According to PET-OMat-S (machine-learned potential), Fe4Co3 (space group I4/mmm) has an elastic modulus C44 of 120.5 GPa, a Poisson's ratio from the Hill-averaged bulk and shear moduli of 0.294, a longitudinal wave velocity of the polycrystalline aggregate of 5.934 km s⁻¹, a polycrystalline transverse sound velocity of 3.207 km s⁻¹ and a Debye temperature from elastic constants of 472.1 K. According to DFT (r2SCAN), ordered Sr0.5Ca0.5Se2 (space group P4/nbm) has an elastic modulus C44 of 26.05 GPa, a Poisson's ratio from the Hill-averaged bulk and shear moduli of 0.249, a longitudinal wave velocity of the polycrystalline aggregate of 4.291 km s⁻¹, a polycrystalline transverse sound velocity of 2.481 km s⁻¹ and a Debye temperature from elastic constants of 276.0 K.